First-principles data

[PET-MAD-S 1.6 (machine-learned potential)] Cd2HgSTe2 in Imm2: unit cell volume (Z = 2) = 382.8 Å³
[r2SCAN+rVV10] CaCuFS in P4/nmm: unit cell volume = 118.2 Å³, number of formula units Z = 2
[DFT (r2SCAN)] CsTl2NbSe4 in I-42m: conventional cell volume (Z = 2) = 554.7 Å³
[optPBE-vdW] F4La2S2Sr in I4/mmm: volume of the conventional unit cell = 332.7 Å³, number of formula units Z = 2, volume per atom = 18.48 Å³
[DFT (r2SCAN)] CoGe2 in Pnnm: conventional cell volume (Z = 2) = 89.84 Å³, volume per atom = 14.97 Å³
[PET-OMat-S (machine-learned potential)] SrAu2P in I-4m2: unit cell volume = 188.2 Å³, number of atoms in the cell = 8
[PBE+D3] CdHg3Mg2Te6 in C2: unit cell volume = 814.1 Å³, number of atoms in the cell = 24
[N12] Bi2MnSr in I-4m2: unit-cell volume = 444.2 Å³, number of atoms in the cell = 16
[PET-OMat-S (machine-learned potential)] LuMnNO in P4/mmm (remark: not the ground state): unit-cell volume (4 atoms) = 50.02 Å³
[MEAM (force field)] Cr3Fe in Fm-3m (remark: not the ground state): unit cell volume (16 atoms) = 190.4 Å³
[r2SCAN+rVV10] La2Te in P4/nmm: unit cell volume (Z = 2) = 193.2 Å³, volume per atom = 32.20 Å³
[r2SCAN+rVV10] PtS4Sc2 in P-1: volume of the conventional unit cell (77 atoms) = 1557 Å³
[DFT (PBEsol)] HgCd4S5 in I-4: unit cell volume = 499.0 Å³, number of formula units Z = 2
[r2SCAN+rVV10] Rb2CaF4 in I4/mmm: volume of the conventional unit cell (14 atoms) = 268.9 Å³
[PET-OMAD-S (machine-learned potential)] Hg5S4Se in R3m: volume of the conventional unit cell (hexagonal axes) = 779.9 Å³, number of formula units Z = 3
[r2SCAN+rVV10] Na6OTe2 in Fm-3m: cell volume V (Z = 4) = 873.4 Å³, volume per atom = 24.26 Å³